First-principles data

When Hf3ScP4 (P3m1) is calculated with BEEF-vdW, the cell volume V (Z = 1) is 145.9 Å³.
We ran BLYP on cubic FeCoPd2 (Fm-3m) and found that its unit cell volume (16 atoms) is 234.5 Å³.
When stannite Ag2CdGeSe4 (I-42m) is calculated with hybrid DFT (HSE06), the unit cell volume (16 atoms) is 426.9 Å³.
We ran r2SCAN+D3(BJ) on tetragonal GaAsO4 (I41/amd) and found that its conventional cell volume is 246.5 Å³ and its number of formula units Z is 4.
When monoclinic AlGaN2 (Cm) is calculated with PET-OMAD-S (machine-learned potential), the volume of the unit cell is 174.8 Å³ and the number of atoms in the cell is 16.
When orthorhombic Hf4CoNi3Si4 (Pmm2) is calculated with DFT (r2SCAN), the cell volume V is 194.6 Å³ and the number of formula units Z is 1.
When trigonal YSc2Al3N6 (P-3m1) is calculated with r2SCAN+rVV10, the volume of the unit cell is 123.4 Å³ and the number of atoms in the cell is 12.
We ran DFT-PBEsol on PaS2 (Fm-3m) and found that its unit cell volume is 262.5 Å³, its number of formula units Z is 4 and its volume per atom is 21.88 Å³.